Simulation summary

| crystal | space group | system | theory | remark | result |
|---|---|---|---|---|---|
| Mg3PdGa2Al3 intermetallic | P-62m | - | r2SCAN | metallic, and in good metals electrons carry most of the heat | electronic thermal conductivity LσT at 300 K (Wiedemann–Franz) 60 W/mK; Pugh's ductility index (B/G) 3.83; longitudinal sound velocity 4.97 km/s; v_t 2.19 km/s; v_m 2.47 km/s; T_D 282 K; κ_L,min 0.76 W/mK |
| CrAsSe | P213 | at 600 K | r2SCAN | - | median mean free path Λ of thermal energy carriers 57 nm; median v_g of heat-carrying phonons 2.8 km/s; median τ_ph (heat carriers) 18 ps |